tetragonal ZrTiSi [No. 129] by PBEsol+DMFT => electronic heat capacity coefficient γ 7.875 mJ/(mol K²)
hexagonal Pd3Au3Al2 [No. 189] by DFT (r2SCAN) => energy above hull 51 meV/atom, cohesive energy 4.22 eV/atom, states at Fermi level 0.41 per eV per atom, unenhanced Sommerfeld coefficient 7.76 mJ/(mol K²), density 12.75 g/cm³, formation energy with spin-orbit coupling -0.508 eV/atom
monoclinic BiInGa2S6 [No. 15] by DFT (r2SCAN) => isochoric heat capacity (50 K) 75 J/(mol K), isochoric heat capacity (100 K) 143 J/(mol K), isochoric heat capacity (200 K) 207 J/(mol K), isochoric heat capacity (298 K) 228 J/(mol K), isochoric heat capacity (600 K) 244 J/(mol K), isochoric heat capacity (1000 K) 247 J/(mol K)
rhombohedral CuSbAsTe [No. 166] by r²SCAN+rVV10 => energy above hull 29 meV/atom, cohesive energy 3.15 eV/atom, states at Fermi level 0.36 per eV per atom, unenhanced Sommerfeld coefficient 3.40 mJ/(mol K²), density 6.22 g/cm³, formation energy with spin-orbit coupling -0.025 eV/atom